{"formula": "Ti5PtZn4", "sg": "P4/mmm", "xc": "r2SCAN", "density of states at the Fermi level with spin-orbit coupling [per eV per atom]": 0.50, "SOC-corrected cohesive energy [eV/atom]": 3.79}
{"formula": "PdGeBi", "sg": "C2/m", "xc": "r2SCAN+rVV10", "density of states at the Fermi level with spin-orbit coupling [per eV per atom]": 0.39}
{"formula": "Tl2Mn2CrS6", "sg": "C2/m", "xc": "r2SCAN", "density of states at the Fermi level with spin-orbit coupling [per eV per atom]": 0.35}
{"formula": "GdAuSi", "sg": "P6_3/mmc", "xc": "r2SCAN", "density of states at the Fermi level with spin-orbit coupling [per eV per atom]": 0.33}
{"formula": "SrSbAs", "sg": "Pm", "xc": "r2SCAN+rVV10", "density of states at the Fermi level with spin-orbit coupling [per eV per atom]": 0.015}
{"formula": "KBeMnTe3", "sg": "Cmcm", "xc": "r2SCAN+rVV10", "density of states at the Fermi level with spin-orbit coupling [per eV per atom]": 0.44}
{"formula": "Zr4IrPt", "sg": "P4/mcc", "xc": "r2SCAN", "density of states at the Fermi level with spin-orbit coupling [per eV per atom]": 1.11, "SOC-corrected cohesive energy [eV/atom]": 6.42}
{"formula": "Sc4FeSb", "sg": "C2/c", "xc": "r2SCAN", "density of states at the Fermi level with spin-orbit coupling [per eV per atom]": 0.56}
{"formula": "Nb6NiSn2", "sg": "P-62m", "xc": "r2SCAN", "density of states at the Fermi level with spin-orbit coupling [per eV per atom]": 0.60}
{"formula": "CoInPaS3", "sg": "Cmcm", "xc": "r2SCAN", "density of states at the Fermi level with spin-orbit coupling [per eV per atom]": 0.23}
{"formula": "Cr2Rh3Ir4", "sg": "C2/m", "xc": "r2SCAN", "density of states at the Fermi level with spin-orbit coupling [per eV per atom]": 0.90, "SOC-corrected cohesive energy [eV/atom]": 5.52}
{"formula": "Eu2CuAuBi2", "sg": "P3m1", "xc": "r2SCAN+rVV10", "density of states at the Fermi level with spin-orbit coupling [per eV per atom]": 0.20}
{"formula": "YPd4AuAl2", "sg": "I4/mmm", "xc": "r2SCAN", "density of states at the Fermi level with spin-orbit coupling [per eV per atom]": 0.22}
{"formula": "Rh5Sb", "sg": "Cmmm", "xc": "r2SCAN", "density of states at the Fermi level with spin-orbit coupling [per eV per atom]": 1.07}
{"formula": "ZrPd6Au5", "sg": "Cmmm", "xc": "r2SCAN", "density of states at the Fermi level with spin-orbit coupling [per eV per atom]": 0.35}
{"formula": "CoTi4Te8", "sg": "C2/m", "xc": "r2SCAN+rVV10", "density of states at the Fermi level with spin-orbit coupling [per eV per atom]": 0.47}
{"formula": "Sc7Ir2Te2", "sg": "Imm2", "xc": "r2SCAN", "density of states at the Fermi level with spin-orbit coupling [per eV per atom]": 0.55}
{"formula": "BaSc2Bi2S", "sg": "P4/mmm", "xc": "r2SCAN+rVV10", "density of states at the Fermi level with spin-orbit coupling [per eV per atom]": 0.40}
{"formula": "Ba2InBi2", "sg": "P4/mbm", "xc": "r2SCAN+rVV10", "density of states at the Fermi level with spin-orbit coupling [per eV per atom]": 0.33}
{"formula": "Ca2Rh3PtSn4", "sg": "P-4m2", "xc": "r2SCAN", "density of states at the Fermi level with spin-orbit coupling [per eV per atom]": 0.61}
{"formula": "Ba2PtCu", "sg": "R3m", "xc": "r2SCAN+rVV10", "density of states at the Fermi level with spin-orbit coupling [per eV per atom]": 0.96}
{"formula": "La2Sn3", "sg": "P4/mbm", "xc": "r2SCAN", "density of states at the Fermi level with spin-orbit coupling [per eV per atom]": 0.45}
{"formula": "Ca3Cu2Au9", "sg": "Immm", "xc": "r2SCAN", "density of states at the Fermi level with spin-orbit coupling [per eV per atom]": 0.24}
{"formula": "TaCrGaC", "sg": "P-3m1", "xc": "r2SCAN", "density of states at the Fermi level with spin-orbit coupling [per eV per atom]": 0.32}
{"formula": "Ba3Pd9Sn2", "sg": "Immm", "xc": "r2SCAN", "density of states at the Fermi level with spin-orbit coupling [per eV per atom]": 0.35}
{"formula": "Hf3FeNi12", "sg": "P4/mmm", "xc": "r2SCAN", "density of states at the Fermi level with spin-orbit coupling [per eV per atom]": 0.25, "SOC-corrected cohesive energy [eV/atom]": 5.22}
{"formula": "half-Heusler MgNiBi", "xc": "r2SCAN", "density of states at the Fermi level with spin-orbit coupling [per eV per atom]": 0.45}
{"formula": "ScIr3Si7", "sg": "R-3c", "xc": "r2SCAN", "density of states at the Fermi level with spin-orbit coupling [per eV per atom]": 0.04, "SOC-corrected cohesive energy [eV/atom]": 5.77}
{"formula": "Mg6PtIn2", "sg": "P-62m", "xc": "r2SCAN", "density of states at the Fermi level with spin-orbit coupling [per eV per atom]": 0.35}
{"formula": "Sc6SnGe2Te3", "sg": "C2/m", "xc": "r2SCAN", "density of states at the Fermi level with spin-orbit coupling [per eV per atom]": 0.16}
{"formula": "La2Au3Al4Ge", "sg": "P-4m2", "xc": "r2SCAN", "density of states at the Fermi level with spin-orbit coupling [per eV per atom]": 0.36}
{"formula": "Pt5AlP", "sg": "P4/mmm", "xc": "r2SCAN", "density of states at the Fermi level with spin-orbit coupling [per eV per atom]": 0.13, "SOC-corrected cohesive energy [eV/atom]": 5.29}